First-principles data

1. VPd2Au (P4/mmm), on the lattice of VPd2Cu: LDA density of states within about 0.2 eV of the Fermi level 0.794 states/eV per atom, mean Fermi velocity 3.985 10⁵ m/s
2. LiMgLaPd2 (I-4m2): PBEsol density of states within about 0.2 eV of the Fermi level 0.483 states/eV per atom, shear modulus (Hill average) 20.06 GPa, Young's modulus (Hill average) 54.78 GPa, elastic constant C11 90.45 GPa, elastic constant C12 54.24 GPa, elastic constant C13 54.21 GPa
3. RuNi8 (I4/mmm): LDA density of states within about 0.2 eV of the Fermi level 1.649 states/eV per atom, spin polarisation near the Fermi level -27.15 %, largest spin moment on one atom 0.891 μB
4. MnFe2Co4Pd2 (P3m1): r2SCAN density of states within about 0.2 eV of the Fermi level 0.760 states/eV per atom, spin polarisation near the Fermi level -58.71 %, largest spin moment on one atom 3.050 μB